Simulation summary

According to DFT-r2SCAN, ScRhH6 (space group R-3m) has a unit-cell volume (hexagonal axes, 24 atoms) of 175.5 Å³.